crystal & symmetry & system & theory & result \\
\hline
monoclinic O$_{2}$Zr & #14 & Ta–Ge defect pair (Ta$_{Zr}$–Ge$_{Zr}$) & HSE06 hybrid DFT & metastable transition level above valence band (+1/0) 3.84 eV; metastable transition level below conduction band (+1/0) 1.36 eV; metastable transition level above valence band (0/-1) 3.32 eV; metastable transition level below conduction band (0/-1) 1.89 eV \\
Re$_{2}$STe$_{3}$ & #2 & 2D sheet, layer number N = 1 & r²SCAN+D3(BJ) & surface ionization energy 5.00 eV \\
NiO$_{12}$P$_{3}$Ti$_{2}$ & #167 & - & r²SCAN+U & magnetisation 0.16 T \\
Sc4MgAu5 & P4/mmm & - & r2SCAN meta-GGA & interband ε2 (3 eV) 7.5; interband ε2 (5 eV) 7.7 \\